Computed values

PBEsol predicts that CaLaAu₂Pb₂ [P-3m1, trigonal] has a conventional cell volume (6 atoms) of 151.0 Å³.

PBE gives GaAlO3 [R-3] a unit cell volume (hexagonal axes, Z = 6) of 282.5 Å³.

r2SCAN+rVV10 gives CuSnIrS4 [P4122] a volume of the unit cell (28 atoms) of 520.2 Å³.

MACE-MPA-0+D3(BJ) (machine-learned potential) gives MoSeTe [P6₃mc, hexagonal] a volume of the conventional unit cell (6 atoms) of 134.2 Å³.

r2SCAN predicts that SrCdH2O2F2 [Pm] has a volume of the unit cell (Z = 1) of 103.7 Å³.

SevenNet-l3i5 (machine-learned potential) predicts that CoCdSi₂As₂ [R3m, rhombohedral] has a unit cell volume (hexagonal axes, Z = 3) of 317.2 Å³ and a volume per atom of 17.62 Å³.

PBE gives Sn₂Cd₄Se₃Te₃ [Cm, monoclinic] a cell volume V of 668.7 Å³ and a number of formula units Z of 2.

r2SCAN gives Li2Pt2Ti2O9 [P-3c1] a unit-cell volume (Z = 2) of 313.2 Å³ and a volume per atom of 10.44 Å³.

PBE predicts that strontium titanium oxide [R3m, rhombohedral] has a cell volume V (hexagonal axes, 15 atoms) of 185.1 Å³.

MACE-MPA-0 (machine-learned potential) predicts that TaNbN [P31m, trigonal] has a unit cell volume of 123.1 Å³ and a number of formula units Z of 3.

r2SCAN+rVV10 gives Zn₂HgS₃ [P1, triclinic] a volume of the conventional unit cell (12 atoms) of 231.5 Å³.

PBEsol gives AuCu₂I₂Br₂ [Cmm2, orthorhombic] a unit-cell volume (Z = 2) of 400.2 Å³ and a volume per atom of 28.58 Å³.

r2SCAN gives La₂ScN₃ [P2₁/m, monoclinic] a cell volume of 391.4 Å³ and a number of atoms in the cell of 24.

PBEsol gives In4AuCu [I422] a volume of the unit cell of 245.3 Å³ and a number of formula units Z of 2.

PBE predicts that PtIn4 [I41/amd] has a cell volume V of 507.6 Å³, a number of formula units Z of 4 and a volume per atom of 25.38 Å³.

r2SCAN predicts that AlB2-type BaGa₂ [P6/mmm, hexagonal] has a cell volume (3 atoms) of 87.25 Å³.

PBEsol gives hcp copper [P6₃/mmc, hexagonal] a volume of the conventional unit cell (2 atoms) of 22.73 Å³ and a volume per atom of 11.36 Å³.

PBEsol gives CaPdSb [P6₃/mmc, hexagonal] a unit cell volume of 142.1 Å³, a number of formula units Z of 2 and a volume per atom of 23.68 Å³.

HSE06 predicts that CuAs2 [Pca21] has a cell volume V of 478.3 Å³, a number of formula units Z of 8 and a volume per atom of 19.93 Å³.

PBE+D3(BJ) predicts that InSbSe3 [R3m] has a conventional cell volume (hexagonal axes) of 385.5 Å³ and a number of atoms in the cell of 15.

PBEsol gives Cs₂BaZn₄Ga₄Sb₈O₃₂ [P-4, tetragonal] a unit cell volume of 657.4 Å³ and a number of formula units Z of 1.

HSE06+D3 predicts that LiYI₄ [P2/m, monoclinic] has a volume of the conventional unit cell of 229.8 Å³ and a number of formula units Z of 1.

MACE-MPA-0 (machine-learned potential) gives WMoRh6 [P-6m2] a unit-cell volume of 114.7 Å³ and a number of atoms in the cell of 8.

HSE06 predicts that Co₅Ir₇ [Cmmm, orthorhombic] (remark: doubtful: the cell isn't fully relaxed) has a unit cell volume of 323.3 Å³, a number of formula units Z of 2 and a volume per atom of 13.47 Å³.